Computed values

We ran r²SCAN+U on rhombohedral zinc iron chromium oxide (Zn2Fe3CrO8) (space group R-3m) and found that its vibrational entropy (50 K) is 10 J/(mol K), its vibrational entropy (100 K) is 48 J/(mol K), its vibrational entropy (200 K) is 150 J/(mol K), its vibrational entropy (298 K) is 245 J/(mol K), its vibrational entropy (600 K) is 455 J/(mol K) and its vibrational entropy (1000 K) is 626 J/(mol K).
We ran PET-MAD, harmonic, on a structure that the potential relaxed and DFT didn't on YMoAlC (space group C2/c) and found that its ratio of the lowest phonon gap's upper edge to its lower (1 if there is no gap) by a learned potential is 1.05, its zero-point energy by a learned potential is 48.3 meV per atom and its vibrational entropy at 298 K by a learned potential is 99.6 J/(mol K).